## rhombohedral BaSrMgPd (R3m, No. 160)
r2SCAN+rVV10 results
field gradient Vzz (Pd): 1.95 ×10²¹ V/m²
field gradient's asymmetry (Pd): 0.00
quadrupole coupling size (Pd): 31.2 MHz
highest NQR line (Pd): 9.35 MHz

## Zr4TaC4 (I4/m)
OFR2 results
density of states within about 0.2 eV of the Fermi level: 0.482 states/eV per atom

## tetragonal Zn2GeSiP4 (I-4, No. 82), Li(Zn) defect, site 2c at 0 0.5 0.25
r2SCAN with HSE06 band edges results
transition level above valence band (0/-1): 0.04 eV
transition level below conduction band (0/-1): 1.85 eV

## Hf3V2Ge3 (P63/mcm), (0001) surface
r²SCAN results
remark: on (0001), with the saddle 0.46 eV below the gas
barrier to splitting gaseous NH3 in r2SCAN: 0.00 eV

## rhombohedral Cu2MoBr6 (R-3, No. 148)
r2SCAN+rVV10 results
barrier to sliding: 2.19 meV/Å²

## orthorhombic Nb12Si11B (Amm2, No. 38)
a learned potential, on a structure that the potential relaxed and DFT didn't results
volume by a learned potential, on a structure that it relaxed and DFT didn't: 14.88 Å³ per atom
formation energy by a learned potential, on a structure that it relaxed and DFT didn't: -0.580 eV per atom
energy above rivals by a learned potential, on a structure that it relaxed and DFT didn't: 88 meV per atom

## orthorhombic Sc2Co2Zn (Immm, No. 71)
r²SCAN results
remark: metallic, and in good metals electrons carry most of the heat
bulk over shear modulus: 2.60
longitudinal sound speed: 5.35 km/s
transverse sound speed: 2.70 km/s
mean sound speed: 3.03 km/s
Debye temperature: 361 K
minimum lattice thermal conductivity: 0.96 W/(m K)

## trigonal Na2GeTeO6 (P-31c, No. 163), (0001) face, terminated by Na over 3 O
r²SCAN results
outer atoms move out from slab middle (Na): -0.25 Å